First-principles data

C$_{5}$H$_{10}$N$_{2}$O$_{5}$ (C2/c) by rVV10 → volume of the unit cell 759.7 Å³, number of atoms in the cell 88